DFT results

Pt2RhSc4 [R-3m, rhombohedral] was studied in r2SCAN meta-GGA, where its intraband plasma frequency equals 3.79 eV, its r.m.s. Fermi speed equals 5.36 ×10⁵ m/s, its bulk resistivity × electron mean free path equals 18.8 ×10⁻¹⁶ Ω m², its lowest free-carrier plasma energy equals 3.64 eV, its largest intraband plasma frequency equals 3.86 eV and its resistivity–mean free path product along the best axis equals 17.9 ×10⁻¹⁶ Ω m².
IrLaCa2Ba [P4/mmm, tetragonal] was studied in r2SCAN meta-GGA, where its intraband plasma frequency equals 2.75 eV, its r.m.s. Fermi speed equals 3.65 ×10⁵ m/s, its bulk resistivity × electron mean free path equals 24.8 ×10⁻¹⁶ Ω m², its lowest free-carrier plasma energy equals 2.73 eV, its largest intraband plasma frequency equals 2.76 eV and its resistivity–mean free path product along the best axis equals 24.6 ×10⁻¹⁶ Ω m².
Within r2SCAN meta-GGA, Ca3Pt2 [P-3m1] is found to have an intraband plasma frequency of 3.16 eV, a r.m.s. Fermi speed of 5.19 ×10⁵ m/s, a bulk resistivity × electron mean free path of 26.0 ×10⁻¹⁶ Ω m², a lowest free-carrier plasma energy of 3.02 eV, a largest intraband plasma frequency of 3.43 eV and a resistivity–mean free path product along the best axis of 21.9 ×10⁻¹⁶ Ω m².
Ca2Rh4ZnAs3 [P-4m2] was studied in r2SCAN meta-GGA, where its intraband plasma frequency equals 3.61 eV, its r.m.s. Fermi speed equals 4.36 ×10⁵ m/s, its bulk resistivity × electron mean free path equals 18.0 ×10⁻¹⁶ Ω m², its lowest free-carrier plasma energy equals 3.45 eV, its largest intraband plasma frequency equals 3.69 eV and its resistivity–mean free path product along the best axis equals 17.1 ×10⁻¹⁶ Ω m².